TaNb5W2 (I4/mmm) was studied in PET-MAD-S 1.6 (machine-learned potential), where its unit-cell volume equals 282.1 Å³ and its number of formula units Z equals 2.
Within r²SCAN, CdTa2Mo (P4/mmm) is found to have a cell volume V (4 atoms) of 71.74 Å³.
Within r²SCAN, Ni3Te2 (P21/m) is found to have a cell volume V (10 atoms) of 173.3 Å³ and a volume per atom of 17.33 Å³.
PtNbNBr4 (C2) was studied in r2SCAN+rVV10, where its unit cell volume (14 atoms) equals 362.6 Å³.